Simulation summary

Crystal	Space group	Method	Result
Bi2Th3O8I2	I4mm, No. 107	r²SCAN+rVV10	volume of the unit cell 564.3 Å³; number of atoms in the cell 30; volume per atom 18.81 Å³
TiRuIrGa	F-43m, No. 216	PBEsol	cell volume V 220.8 Å³; number of atoms in the cell 16
HgPb2Sn2Te5	Imm2	TM	unit cell volume 625.0 Å³; number of formula units Z 2
MnMo3	R-3m, No. 166	PBE	unit cell volume (hexagonal axes, Z = 3) 177.0 Å³
KAg2SbS3	P-1, No. 2	MS2	volume of the conventional unit cell (Z = 4) 692.7 Å³; volume per atom 24.74 Å³
La2Co3RuSi4	P-4m2	r2SCAN	cell volume V (Z = 1) 166.2 Å³; volume per atom 16.62 Å³
VNb2W3	P4/mmm	r2SCAN	unit cell volume 96.21 Å³; number of formula units Z 1
SrLaInO4	I4mm, No. 107	RPBE	unit cell volume (Z = 2) 226.0 Å³
OsSe2	Pa-3	HSEsol	unit cell volume 205.2 Å³; number of formula units Z 4; volume per atom 17.10 Å³
Sr2CrWO6 double perovskite	I4/m, No. 87	r²SCAN+U	conventional cell volume (Z = 2) 254.8 Å³
TiNbSi2	Pmmm, No. 47	PET-MAD-S 1.6 (machine-learned potential)	volume of the conventional unit cell 60.50 Å³; number of atoms in the cell 4
LiAgAl2S4	I-4, No. 82	PBE	unit cell volume 334.6 Å³; number of formula units Z 2; volume per atom 20.91 Å³
LaRu2In2C	P4/mmm	r2SCAN	unit cell volume 110.2 Å³; number of atoms in the cell 6
NbW3Se8	Pmm2, No. 25	GFN1-xTB (tight binding)	volume of the unit cell 221.7 Å³; number of formula units Z 1
NbNi3	Pmmn, No. 59	PET-OMAD-S (machine-learned potential)	unit cell volume (Z = 2) 95.22 Å³; volume per atom 11.90 Å³
KYO2	R-3m	PET-MAD-S 1.6 (machine-learned potential)	unit-cell volume (hexagonal axes) 193.5 Å³; number of atoms in the cell 12